Calculations on C₁₀H₈N₄O₆V (No. 4) with r2SCAN+rVV10 yield a magnetisation of 0.039 T.
With DFT (r2SCAN), we obtain for CaCoGa₃ (No. 12) a bulk modulus of 80 GPa.
Calculations on Ba₂CrWO₆ (No. 139) with r2SCAN+U yield an energy above hull of 55 meV/atom and a density of 7.29 g/cm³.
Calculations on Mn2Pd6Cu (P42/mnm) with DFT (r2SCAN) yield a field gradient Vzz (Mn) of 0.75 ×10²¹ V/m², a field gradient's asymmetry (Mn) of 0.94, a quadrupole coupling size (Mn) of 5.99 MHz, a highest NQR line (Mn) of 1.60 MHz, a field gradient Vzz (Cu) of -1.81 ×10²¹ V/m² and a field gradient's asymmetry (Cu) of 0.64.